compound & symmetry & functional & result \\
\hline
Al$_3$AsSb$_2$ & #119 & optB86b-vdW & volume of the unit cell 330.2 Å³; number of formula units Z 2 \\
ordered In$_{0.4}$Al$_{0.4}$Ga$_{0.2}$N & #5 & PET-OMat-S (machine-learned potential) & volume of the conventional unit cell (20 atoms) 256.0 Å³ \\
MgP$_8$N$_{14}$ & #63 & HSE06 & cell volume (92 atoms) 985.3 Å³ \\
Zr2TiRu3As3 & Amm2 & r2SCAN & unit cell volume 286.6 Å³; number of formula units Z 2 \\